First-principles data

With r2SCAN+D3(BJ), we obtain for a two-dimensional structure of Hf<sub>2</sub>SSe<sub>5</sub>Zr in Cm (1 layer) a cleavage energy of 0.33 J/m2.
Calculations on MoTaTi in I4mm with r²SCAN yield a resistivity times mean free path, ρλ (in the basal plane) of 5.535 10⁻¹⁶ Ω m² and a resistivity times mean free path, ρλ (along c) of 13.01 10⁻¹⁶ Ω m².